First-principles data

In2SiTe (space group I-42d), temperature: 600, bands: hse06, carriers: holes, doping: 19 / strained cells' levels (r2SCAN, without spin-orbit coupling) / deformation potential constant for holes 1.4 eV
monoclinic SnYNaTe₃ (space group C2/m), temperature: 600, bands: hse06, carriers: holes, doping: 19 / strained cells' levels (r2SCAN, without spin-orbit coupling) / deformation potential constant for holes 3.5 eV
tetragonal WOBr₄ (tungsten oxytetrabromide) (space group I4), temperature: 600, bands: hse06, carriers: holes, doping: 19 / strained cells' levels (r2SCAN, without spin-orbit coupling) / deformation potential constant for holes 0.6 eV
tetragonal InZnHgCuTe₄ (space group I-4), temperature: 900, bands: hse06, carriers: holes, doping: 19 / strained cells' levels (r2SCAN, without spin-orbit coupling) / deformation potential constant for holes 2.4 eV
tetragonal ZnNa₂SiTe₄ (space group I-42m) / strained cells' levels (r2SCAN, without spin-orbit coupling) / deformation potential constant for holes 1.1 eV